Task: estimate the r2SCAN result for Ta5Pd (P4/mmm).
Answer: volume of the conventional unit cell 105.0 Å³ and number of atoms in the cell 6

Q: What does r2SCAN give for strontium lead tin oxide (SrPbSnO4) (#63)?
A: The volume of the conventional unit cell is 421.4 Å³, the number of atoms in the cell is 28 and the volume per atom is 15.05 Å³.

Q: What does r2SCAN give for intermetallic NiCu6Ga (#139)?
A: The volume of the conventional unit cell is 185.4 Å³ and the number of atoms in the cell is 16.

Q: What does r2SCAN give for Ca2BN5 (#12)?
A: The volume of the conventional unit cell (16 atoms) is 244.8 Å³ and the volume per atom is 15.30 Å³.

Task: estimate the r²SCAN+rVV10 result for RbScCl4 (Pbcn).
Answer: volume of the conventional unit cell (Z = 4) 778.1 Å³ and volume per atom 32.42 Å³

Q: What does HSE06 give for scandium titanium oxide (Sc2Ti3O9) (#167)?
A: The volume of the conventional unit cell (hexagonal axes) is 1038 Å³, the number of formula units Z is 6 and the volume per atom is 12.36 Å³.

Q: What does r2SCAN give for LiSn2S4 (C2/m)?
A: The volume of the conventional unit cell (14 atoms) is 306.5 Å³ and the volume per atom is 21.89 Å³.

Task: estimate the r2SCAN result for PuRe2SiC (Cmcm).
Answer: volume of the conventional unit cell 314.2 Å³ and number of formula units Z 4

Q: What does r2SCAN give for Ga2AgTe3I (#8)?
A: The volume of the conventional unit cell is 469.0 Å³, the number of atoms in the cell is 14 and the volume per atom is 33.50 Å³.

Q: What does r2SCAN give for KMnCl3 (P4/mbm) (remark: not the ground state)?
A: The volume of the conventional unit cell (Z = 2) is 247.6 Å³.

Q: What does PBE give for intermetallic TbFeCu4Sn (#62)?
A: The volume of the conventional unit cell (28 atoms) is 443.5 Å³.

Q: What does HSE06 give for barium zirconium nitride (Ba4ZrN4) (#2)?
A: The volume of the conventional unit cell is 404.3 Å³ and the number of atoms in the cell is 18.